First-principles data

| Crystal | Space group | Theory | ⟨d_NN⟩ (Pd site, 12-fold coordination) [Å] |
|---|---|---|---|
| IrPd5 | C2/m | DFT (PBEsol) | 2.736 |